DFT results

PdNiSi2 (Pmn2_1) by GGA-PBEsol => cell volume (8 atoms) 106.0 Å³